* fluorite CdF2 in Fm-3m: optB88-vdW unit cell volume (12 atoms) 162.8 Å³